Computed values

r2SCAN+U run on Al9Fe2Si4O24 [#12] finished: energy above the convex hull = 13 meV atom⁻¹, volumetric mass density = 3.86 g/cm3
r2SCAN+rVV10 run on C8H22I6N2Pb [P21/c] finished: energy above the convex hull = 59 meV atom⁻¹, E_coh = 3.72 eV/atom, volumetric mass density = 3.29 g/cm3, ΔEf with SOC = -0.260 eV/atom
r2SCAN+rVV10 run on CdK2CsI5 [#140] finished: energy above the convex hull = 6 meV atom⁻¹, E_coh = 2.64 eV/atom, volumetric mass density = 4.23 g/cm3, ΔEf with SOC = -1.377 eV/atom
r2SCAN run on BiYCaSrO6 [#2] finished: energy above the convex hull = 3 meV atom⁻¹, E_coh = 5.40 eV/atom, volumetric mass density = 6.04 g/cm3, ΔEf with SOC = -2.616 eV/atom